Ti<sub>2</sub>WIn (space group P4/mmm, No. 123) by PBEsol+DMFT => coefficient of the T-linear term in the electronic heat capacity 6.916 mJ/(mol K²)
A15 Cr<sub>3</sub>Si by PBEsol+DMFT => coefficient of the T-linear term in the electronic heat capacity 8.084 mJ/(mol K²)